Calculated properties

As measured, CdTe (F-43m) has a bulk modulus of 42 GPa (zincblende). Calculations on zincblende CdTe with DFT (PBEsol) yield a bulk modulus K of 41 GPa.
With r2SCAN meta-GGA, we obtain for GaMn3N (Pm-3m) a bulk modulus K of 106 GPa.
With r2SCAN meta-GGA, we obtain for Au2LuGdSi2 (P-6m2) a bulk modulus K of 105 GPa.
With DFT-LDA, we obtain for Ba2PI (R-3m) a bulk modulus K of 32 GPa.
Measurements on GaP (F-43m) at ambient pressure find a bulk modulus of 89.8 GPa (adiabatic, ultrasonic). Calculations on zincblende GaP (under 0.5 GPa) with DFT (PBEsol) yield a bulk modulus K of 88 GPa.
Calculations on RuV2 (I4/mmm) with r2SCAN meta-GGA yield a bulk modulus K of 253 GPa.
Calculations on RbK3I4 (Pm-3m) with DFT (PBEsol) yield a bulk modulus K of 12 GPa.
With DFT (PBE), we obtain for gamma-VH2 (Fm-3m) a bulk modulus K of 176 GPa.